First-principles data

- Pd₂SiGe₂ (space group Cm, No. 8): PBEsol mean distance from the Pd site to its 4 nearest neighbours 2.508 Å